Computed values

At the r2SCAN meta-GGA level, tetragonal Sc2CuC (P4/nmm, tetragonal) shows a volume of the conventional unit cell of 120.8 Å³ and a number of formula units Z of 2.
According to r2SCAN meta-GGA, TiWRuC (P-6m2) has a volume of the unit cell of 101.0 Å³, a number of formula units Z of 2 and a volume per atom of 12.63 Å³.
According to r2SCAN meta-GGA, rhombohedral Li3Ag3In2 (R3m, rhombohedral) has a unit cell volume (hexagonal axes, Z = 3) of 421.7 Å³.
According to r2SCAN meta-GGA, tetragonal CoCr2O6 (P42/mnm, tetragonal) has a unit-cell volume of 163.4 Å³, a number of formula units Z of 2 and a volume per atom of 9.080 Å³.
At the SevenNet-l3i5 (machine-learned potential) level, trigonal MnCdZnO3 (P-3m1, trigonal) (remark: not the ground state) shows a conventional cell volume (Z = 2) of 140.6 Å³.
At the r2SCAN meta-GGA level, trigonal BaBe2(PO4)2 (P-3, trigonal) shows a cell volume of 164.8 Å³ and a number of atoms in the cell of 13.
At the HSE06 hybrid DFT level, tetragonal Ta2RuNi (P4/mmm, tetragonal) shows a unit cell volume of 59.32 Å³, a number of atoms in the cell of 4 and a volume per atom of 14.83 Å³.
At the PET-OMat-S (machine-learned potential) level, Al2Rh (P4/mmm) shows a volume of the unit cell (3 atoms) of 50.85 Å³.
At the r2SCAN+rVV10 level, orthorhombic CsCuUS3 (Cmcm, orthorhombic) shows a volume of the unit cell of 625.7 Å³ and a number of formula units Z of 4.
According to HSE06 hybrid DFT, tetragonal Ta2TiNb12 (I4/m, tetragonal) has a volume of the conventional unit cell (Z = 2) of 534.0 Å³ and a volume per atom of 17.80 Å³.
At the r2SCAN meta-GGA level, orthorhombic ScAl (Cmcm, orthorhombic) shows a conventional cell volume of 161.0 Å³ and a number of formula units Z of 4.
According to DFT-LDA, trigonal CdZn7S4Se4 (P3m1, trigonal) has a unit cell volume of 333.9 Å³, a number of formula units Z of 1 and a volume per atom of 20.87 Å³.
According to r2SCAN meta-GGA, Ho5Ni2Sb (I4/mcm) has a unit cell volume (32 atoms) of 754.6 Å³.
According to DFT (PBEsol), Cr3Si-type Zr3Hg has a conventional cell volume (8 atoms) of 168.0 Å³.
At the rev-vdW-DF2 level, cubic Laves phase GdIr2 shows a volume of the conventional unit cell of 433.4 Å³ and a number of formula units Z of 8.
At the EAM (force field) level, orthorhombic PdAg5 (Cmmm, orthorhombic) shows a cell volume V (12 atoms) of 199.4 Å³ and a volume per atom of 16.62 Å³.